Calculated properties

At the Meep, on r²SCAN with the gap of HSE06 level, the lithium silver antimonide Li2AgSb in #216 shows an extinction ratio of the wire grid at 365 nm of 52.4 dB and a wire grid polarizer transmission (365 nm) of 56 %.
According to Meep, on r²SCAN, Sc4CP2 in Pbam has an extinction ratio of the wire grid at 365 nm of 27.8 dB and a wire grid polarizer transmission (365 nm) of 66 %.
According to Meep, on r²SCAN, Ho3Tm2S6 in C2/m has an extinction ratio of the wire grid at 365 nm of 3.5 dB and a wire grid polarizer transmission (365 nm) of 87 %.
According to Meep, on PBEsol, hexagonal Ni2Si (gap: HSE06, wavelength: 365, period: 100, width: 30, height: 150) has an extinction ratio of the wire grid at 365 nm of 22.2 dB and a wire grid polarizer transmission (365 nm) of 66 %.
At the Meep, on r²SCAN+U level, TiNb4O5 in P4/m shows an extinction ratio of the wire grid at 365 nm of 21.1 dB and a wire grid polarizer transmission (365 nm) of 64 %.
According to Meep, on r²SCAN, the molybdenum oxide Mo3O8 in #65 has an extinction ratio of the wire grid at 365 nm of 10.7 dB and a wire grid polarizer transmission (365 nm) of 78 %.